crystal & system & method & binding energy of one added Zn atom [eV] & voltage for one added Zn atom [V] & volume that one added Zn atom takes up [Å³] & change of the cell's net moment with one Zn atom added [μB] \\
\hline
Hf2AlN MAX phase & interstitial Zn atom & r2SCAN meta-GGA & -0.18 & -0.09 & 7.9 & 0.00 \\